Simulation summary

Q: What does r2SCAN+rVV10 with HSE06 band edges give for the Mg vacancy (V_Mg) in CdMgGe2As4 [I-4, tetragonal] (at the defect's most favorable μ limit)?
A: The E_f(q = -1, EF = E_VBM) is 2.30 eV and the E_f(q = -2, EF = E_VBM) is 2.54 eV.

Q: What does r2SCAN with HSE06 band edges give for the Li vacancy (V_Li) in TaLi5O5 [C2/m, monoclinic] (2a site at x = 0, y = 0, z = 0, growth conditions giving the lowest defect formation energy)?
A: The E_f(q = +2, EF = E_VBM) is 1.04 eV, the E_f(q = 0, EF = E_VBM) is 1.65 eV and the E_f(q = -1, EF = E_VBM) is 3.09 eV.